crystal & space group & theory & result \\
\hline
S4Sn2Th & I4/mmm & HSE06+D3 & cell volume V 333.1 Å³; number of atoms in the cell 14; volume per atom 23.79 Å³ \\
Cs3Hf12N16 & P-6 & r²SCAN+rVV10 & cell volume V 454.8 Å³; number of atoms in the cell 31 \\